{"compound": "Sn5S2SeTe2", "space_group": "R-3m", "method": "DFT (r2SCAN)", "unit cell volume (hexagonal axes) [Å³]": 839.4, "number of atoms in the cell": 30}